{"formula": "GdPb3", "sg": "Pm-3m, cubic", "xc": "Meep, on r²SCAN+rVV10", "wire-grid PER at 365 nm [dB]": 26.9, "wire-grid polarizer transmittance at 365 nm [%]": 71}